First-principles data

At the DFT (r2SCAN) level, Re2TaTi (space group P4/mmm) shows a net moment of 0.00 μB/atom.
According to r2SCAN+rVV10, Sn2AuAgTe4 (space group P2/m) has an interband ε2 (3 eV) of 23 and an interband ε2 (5 eV) of 3.2.